First-principles data

Cu$_{4}$Zr$_{7}$S$_{16}$ (copper zirconium sulfide) (R3m), Nb-for-Zr substitution, 9b site (0.16, 0.84, 0.39)
functional: DFT-HSE06
(+1/0) charge transition level above the VBM: 0.77 eV
(+1/0) charge transition level below the CBM: 0.32 eV

GeSb$_{2}$Te$_{4}$ (R3m), Te antisite on the Sb site, Wyckoff site 3a, x = 0, y = 0, z = 0.57
functional: r²SCAN+rVV10 with HSE06 band edges
remark: further charges may be stable
(+1/-1) charge transition level above the VBM: 0.18 eV
(+1/-1) charge transition level below the CBM: 0.22 eV

wurtzite AlN, B-vacancy pair (B$_{Al}$–v$_{N}$)
functional: DFT-r2SCAN
remark: B_Al–v_N can rearrange into a lower defect
(+3/+2) charge transition level above the VBM: 0.70 eV
(+2/+1) charge transition level above the VBM: 0.89 eV
(+1/0) charge transition level above the VBM: 3.96 eV
(0/-1) charge transition level above the VBM: 4.19 eV

β-Si$_{3}$N$_{4}$ (P6$_{3}$/m), C-C pair (C$_{N}$–C$_{Si}$)
functional: PBE0
(+3/+2) charge transition level above the VBM: 0.39 eV
(+2/+1) charge transition level above the VBM: 0.62 eV
(+1/0) charge transition level above the VBM: 1.25 eV
(0/-1) charge transition level above the VBM: 2.62 eV
(-1/-3) charge transition level above the VBM: 5.10 eV

Ca4AsPO (I4mm), C on P's site
functional: DFT-HSE06
(+1/0) charge transition level above the VBM: 0.39 eV
(+1/0) charge transition level below the CBM: 1.64 eV
(0/-1) charge transition level above the VBM: 0.98 eV
(0/-1) charge transition level below the CBM: 1.05 eV

russellite Bi$_{2}$WO$_{6}$, interstitial H
functional: DD-RSH-CAM
remark: further charges may be stable
(+1/-1) charge transition level above the VBM: 3.34 eV
(+1/-1) charge transition level below the CBM: 0.61 eV

monoclinic Ga$_{2}$O$_{3}$, F-Fe pair (F$_{O}$–Fe$_{Ga}$)
functional: DFT-r2SCAN
(+2/+1) charge transition level above the VBM: 0.17 eV
(+1/0) charge transition level above the VBM: 2.50 eV

Ba$_{3}$ZnPtO$_{6}$ (barium zinc platinum oxide) (R$\bar{3}$c), N-for-O substitution
functional: r²SCAN with HSE06 band edges
(0/-1) charge transition level above the VBM: 1.88 eV
(0/-1) charge transition level below the CBM: 2.43 eV

AgInTeSe (Cc), Mg-for-In substitution
functional: r²SCAN+rVV10 with HSE06 band edges
(0/-1) charge transition level above the VBM: 0.04 eV
(0/-1) charge transition level below the CBM: 0.88 eV

Sr$_{2}$MgBiSb (strontium magnesium bismuth antimonide) (Cmc2$_{1}$), Bi vacancy defect
functional: r²SCAN+rVV10 with HSE06 band edges
(+2/+1) charge transition level above the VBM: 0.09 eV
(+2/+1) charge transition level below the CBM: 1.08 eV
(+1/0) charge transition level above the VBM: 0.98 eV
(+1/0) charge transition level below the CBM: 0.20 eV

YSc$_{2}$N$_{3}$ (yttrium scandium nitride) (P$\bar{3}$m1), Zr-for-Y substitution
functional: r²SCAN with HSE06 band edges
remark: Its formation energy is below zero at every Fermi level, so either the crystal takes up this defect in bulk, or a competing phase that would limit it isn't listed
(+1/0) charge transition level above the VBM: 0.91 eV
(+1/0) charge transition level below the CBM: 0.00 eV

SrCa$_{2}$P$_{2}$ (strontium calcium phosphide) (P$\bar{3}$m1), Ca vacancy defect
functional: DFT-HSE06
(+4/+3) charge transition level above the VBM: 0.27 eV
(+4/+3) charge transition level below the CBM: 2.05 eV
(+3/+2) charge transition level above the VBM: 0.34 eV
(+3/+2) charge transition level below the CBM: 1.98 eV
(+2/-2) charge transition level above the VBM: 0.68 eV
(+2/-2) charge transition level below the CBM: 1.64 eV